Task: estimate the r²SCAN and r²SCAN+rVV10 result for epsilon-indium monoselenide.
Answer: largest component of the Pockels tensor 3.17 pm/V, maximum electro-optic figure of merit n³r 63.0 pm/V and maximum n³r/ε with ε along the applied field 5.88 pm/V

Task: estimate the r2SCAN meta-GGA result for magnesium tin nitride in I4̄2d, no. 122.
Answer: largest component of the Pockels tensor 0.49 pm/V, maximum electro-optic figure of merit n³r 6.31 pm/V and maximum n³r/ε with ε along the applied field 0.62 pm/V

Q: What does r2SCAN meta-GGA give for CaSiAs2 in I-42d?
A: The largest component of the Pockels tensor is 7.04 pm/V, the maximum electro-optic figure of merit n³r is 213 pm/V and the maximum n³r/ε with ε along the applied field is 5.44 pm/V.

Task: estimate the r²SCAN and r²SCAN+U result for CoInTeO6 in P312.
Answer: largest component of the Pockels tensor 1.05 pm/V, maximum electro-optic figure of merit n³r 13.0 pm/V and maximum n³r/ε with ε along the applied field 1.22 pm/V

Q: What does r2SCAN meta-GGA give for zinc oxide in P6₃mc, no. 186?
A: The largest component of the Pockels tensor is 4.25 pm/V, the maximum electro-optic figure of merit n³r is 40.0 pm/V and the maximum n³r/ε with ε along the applied field is 4.24 pm/V.

Q: What does r2SCAN meta-GGA give for MgSc₂HfO₆ in R3, no. 146?
A: The largest component of the Pockels tensor is 2.86 pm/V, the maximum electro-optic figure of merit n³r is 24.0 pm/V and the maximum n³r/ε with ε along the applied field is 1.45 pm/V.